According to HSE06, TaIrPtNi (space group I-4m2) has a lowest optical phonon at the zone centre (negative if imaginary) of 105.4 cm⁻¹.

At the PET-OMat-S+D3(BJ) (machine-learned potential) level, BCl3 (space group P63/m) (1 GPa) shows a lowest optical phonon at the zone centre (negative if imaginary) of 41.41 cm⁻¹.

At the PBEsol level, CsOsF6 (space group R-3m) shows a lowest optical phonon at the zone centre (negative if imaginary) of -28.82 cm⁻¹.

At the PET-OMat-S (machine-learned potential) level, HfRhNiCu (space group Pmmm) shows a lowest optical phonon at the zone centre (negative if imaginary) of 126.9 cm⁻¹.

At the HSE06 level, Nb (space group Fddd) (at 9 GPa) shows a lowest optical phonon at the zone centre (negative if imaginary) of 16.74 cm⁻¹.

At the HSE06 level, Co3CuN (space group Pm-3m) shows a lowest optical phonon at the zone centre (negative if imaginary) of 162.3 cm⁻¹.

At the PBEsol level, Pb2SnSe3 (space group Imm2) shows a lowest optical phonon at the zone centre (negative if imaginary) of 24.74 cm⁻¹.

At the HSE06 level, L10 FePt (6 GPa) shows a lowest optical phonon at the zone centre (negative if imaginary) of 174.2 cm⁻¹.